Simulation summary

Q: What does PBEsol+DMFT give for CrPd4Au4 [I4/mmm, no. 139] (remark: not the ground state)?
A: The largest persistent d-electron local moment in the paramagnet is 4.400 μ_B and the largest instantaneous d-electron local moment is 4.476 μ_B.

Task: estimate the r2SCAN+rVV10 result for C11H18N4O2S2 [P-1, no. 2].
Answer: E_f -0.09 eV/atom

Q: What does r2SCAN shifted to the HSE06 gap give for EuV2O6(IO3) [Pbcm]?
A: The calculated offset of the absorption onset above the band gap is 0.01 eV, the lowest photon energy with direct absorption coefficient α_dir ≥ 10 μm⁻¹ is 2.83 eV, the 589 nm absorption coefficient due to k-conserving transitions is 0.00 per μm and the theoretical maximum power conversion efficiency of a 0.5 μm thick solar cell from direct absorption is 8.5 %.

Q: What does DFT (r2SCAN) give for Ba3Si6O9N4 [P3] (at 300 K)?
A: The cutoff frequency for 50% of the phonon heat transport is 48 cm^-1 and the cutoff frequency for 90% of the phonon heat transport is 322 cm^-1.

Task: estimate the HSE06+SOC result for holes in NaBaSbS3 [P21/c, no. 14].
Answer: Seebeck coefficient S at T = 600 K and doping concentration 1e+18 cm⁻³ 621 μV/K, Seebeck coefficient S at T = 600 K and doping concentration 1e+19 cm⁻³ 423 μV/K, Seebeck coefficient S at T = 600 K and doping concentration 1e+20 cm⁻³ 234 μV/K and Seebeck coefficient S at T = 600 K and doping concentration 1e+21 cm⁻³ 76 μV/K

Task: estimate the DFT (r2SCAN) result for La4ZnAl2 [R-3m, no. 166].
Answer: absorption cross section per unit volume of a small sphere in water from 400 to 700 nm 16 μm²/μm³ and absorption cross section per unit volume of a small sphere in water from 700 to 1350 nm 4.7 μm²/μm³

Q: What does r2SCAN+rVV10 give for tetragonal LaSF(101) grown on hexagonal LaBr3(10-11), lattice match 2?
A: The work of separation is 0.748 J/m2, the minimum interfacial distance is 2.54 Å and the dipole potential step across the interface is -0.435 eV.

Q: What does DFT-PBEsol give for the V(Ge)⁰ defect in Nb5BGe3 [P63/mcm, no. 193] (36-atom supercell, elemental reference states)?
A: The E_f is 3.28 eV.